r²SCAN with HSE06's shift gives SiO2-K2O-B2O3 glass (molar ratio 76.5:17.9:5.6) (remark: a learned potential made the glass) a calculated optical gap E_opt from Tauc extrapolation of 6.45 eV and a n(633 nm) of 1.476.

r²SCAN with HSE06's shift predicts that ZrO2-HfO2-TiO2-Ta2O5 glass (molar ratio 45.4:25.8:25.8:3.1) (remark: a learned potential made the glass) has a calculated optical gap E_opt from Tauc extrapolation of 4.444 eV and a n(633 nm) of 2.207.

r²SCAN with HSE06's shift predicts that La2O3-BaO glass (molar ratio 38.9:61.1) (remark: a learned potential made the glass) has a calculated optical gap E_opt from Tauc extrapolation of 4.238 eV and a n(633 nm) of 2.004.

r²SCAN with HSE06's shift gives Al0.35Si0.28B0.19Zr0.18O0.78N0.64 glass (remark: a learned potential made the glass) a calculated optical gap E_opt from Tauc extrapolation of 3.723 eV and a n(633 nm) of 1.963.

r²SCAN with HSE06's shift gives TiO2-SiO2-GeO2 glass (34 mol% SiO2 and 28 mol% GeO2, balance TiO2) (remark: a learned potential made the glass) a calculated optical gap E_opt from Tauc extrapolation of 4.767 eV and a n(633 nm) of 1.790.

r²SCAN with HSE06's shift gives amorphous Ge31As28Se41 (remark: a learned potential made the glass; this method failed a lab check: Tauc gap, between like materials) a calculated optical gap E_opt from Tauc extrapolation of 1.122 eV.

r²SCAN with HSE06's shift gives HfO2-SiO2-Al2O3-TiO2 glass (molar ratio 63.8:19.5:8.1:8.6) (remark: a learned potential made the glass) a calculated optical gap E_opt from Tauc extrapolation of 4.772 eV and a n(633 nm) of 1.959.

r²SCAN with HSE06's shift gives amorphous Sn53In28Hf19 oxide (remark: a learned potential made the glass) a calculated optical gap E_opt from Tauc extrapolation of 2.757 eV and a n(633 nm) of 2.070.

r²SCAN with HSE06's shift gives amorphous Sn65Zn22W13 oxide (remark: a learned potential made the glass) a calculated optical gap E_opt from Tauc extrapolation of 2.997 eV and a n(633 nm) of 2.070.

r²SCAN with HSE06's shift predicts that Al2O3-HfO2-SiO2-La2O3 glass (molar ratio 31.1:37.8:27:4.1) (remark: a learned potential made the glass) has a calculated optical gap E_opt from Tauc extrapolation of 6.042 eV and a n(633 nm) of 1.789.

r²SCAN with HSE06's shift predicts that TiO2-doped HfO2 glass (9 mol% TiO2) (remark: a learned potential made the glass) has a calculated optical gap E_opt from Tauc extrapolation of 4.528 eV and a n(633 nm) of 2.093.